Simulation summary

Q: What does r²SCAN+rVV10 give for cubic Na3PS4?
A: The net magnetic moment is 0.00 μB per atom.

Task: estimate the DFT-r2SCAN result for PbGd2F8 (No. 12).
Answer: net magnetic moment 0.00 μB per atom

Q: What does DFT-r2SCAN give for La3Ir3O11 (No. 201) (remark: the magnetic order is undecided)?
A: The net magnetic moment is 0.03 μB per atom.

Q: What does DFT-r2SCAN give for CoOs2As6 (No. 2)?
A: The net magnetic moment is 0.00 μB per atom.

Task: estimate the r²SCAN+rVV10 result for FrGdCdSe3 (Cmcm).
Answer: net magnetic moment 0.00 μB per atom

Q: What does DFT-r2SCAN give for Zn4MnSe4S (Imm2)?
A: The net magnetic moment is 0.00 μB per atom.

Task: estimate the LDA (VWN) result for TiZnSn (No. 194).
Answer: net magnetic moment 0.21 μB per atom

Task: estimate the DFT-r2SCAN result for MnFe6Al5 (No. 65).
Answer: net magnetic moment 0.00 μB per atom

Q: What does DFT-r2SCAN give for Zr3TiN (P21/m)?
A: The net magnetic moment is 0.00 μB per atom.

Q: What does DFT-r2SCAN give for SrIr4B4 (P42/n)?
A: The net magnetic moment is 0.00 μB per atom.

Task: estimate the DFT-r2SCAN result for MnCo2Ga3 (No. 123) (-3.6% biaxial strain in the (110) plane, other dimensions held).
Answer: net magnetic moment 0.42 μB per atom

Q: What does DFT-r2SCAN give for NaEuCoH6 (No. 216)?
A: The net magnetic moment is 0.78 μB per atom.

Q: What does PBE0 give for SrTiSiO5 (No. 15)?
A: The net magnetic moment is 0.00 μB per atom.

Q: What does r²SCAN+rVV10 give for SbB3O6 (No. 5)?
A: The net magnetic moment is 0.00 μB per atom.

Q: What does r²SCAN+rVV10 give for Cd8Zn23AuTe32 (P-42m)?
A: The net magnetic moment is 0.00 μB per atom.

Task: estimate the r²SCAN+rVV10 result for Lu2ZrS5 (No. 12).
Answer: net magnetic moment 0.00 μB per atom

Q: What does r²SCAN+rVV10 give for CrPd4 (No. 87) (remark: not the ground state)?
A: The net magnetic moment is 0.70 μB per atom.

Q: What does DFT-r2SCAN give for CoNi14Pd (No. 38)?
A: The net magnetic moment is 0.79 μB per atom.

Task: estimate the DFT-r2SCAN result for Fr3YbF6 (No. 166).
Answer: net magnetic moment 0.10 μB per atom

Task: estimate the DFT-r2SCAN result for ZrNbC2 (No. 166).
Answer: net magnetic moment 0.00 μB per atom

Task: estimate the r²SCAN+U result for MgV2O4 (No. 15).
Answer: net magnetic moment 0.00 μB per atom

Task: estimate the SCAN+rVV10 result for RbMnS2 (No. 119) (remark: not the ground state).
Answer: net magnetic moment 1.00 μB per atom

Q: What does r²SCAN+rVV10 give for NaPaNpSe4 (No. 74)?
A: The net magnetic moment is 0.71 μB per atom.

Q: What does DFT-r2SCAN give for CrTi3S6 (No. 148)?
A: The net magnetic moment is 0.00 μB per atom.
In the lab, CrTi3S6 (phase not stated) shows a saturation moment per atom of 0.073 μB (saturation moment, per intercalated metal atom).